First-principles data

zirconium nitride fluoride (ZrNF) (P21/c) by DFT (r2SCAN) -> mean Bader charge on zirconium atoms 2.50 e, mean Bader charge on nitrogen atoms -1.68 e, mean Bader charge on fluorine atoms -0.82 e
Br1 Sr1 Te1 Tl1 (R3m) by r2SCAN+rVV10 -> mean Bader charge on thallium atoms 0.48 e, mean Bader charge on strontium atoms 1.52 e, mean Bader charge on tellurium atoms -1.17 e, mean Bader charge on bromine atoms -0.82 e
In2 La1 Pt3 (Pnma) by DFT (r2SCAN) -> mean Bader charge on lanthanum atoms 1.63 e, mean Bader charge on platinum atoms -1.00 e, mean Bader charge on indium atoms 0.68 e
Ba3 Lu4 O9 (R32) by DFT (r2SCAN) -> mean Bader charge on barium atoms 1.53 e, mean Bader charge on lutetium atoms 2.13 e, mean Bader charge on oxygen atoms -1.46 e